When the (100) surface of Zr2AgAl2 intermetallic (space group P4/mbm, No. 127) (t_film = 16.6 Å) is calculated with vdW-DF3-opt2, the electron work function is 3.97 eV.